Computed values

Crystal, Space group, Functional, Result
Fe2LiN2, P-4m2, r2SCAN, unit-cell volume (Z = 1) 49.80 Å³
Na2Mg2C12O12·2H2O, P21/c, r2SCAN, unit-cell volume (68 atoms) 722.8 Å³